MgSnP2 (I-42d) by AFQMC on the volume (with the RPA's size correction and r²SCAN's curve) => AFQMC equilibrium volume 24.63 Å³ per atom, AFQMC bulk modulus 67 GPa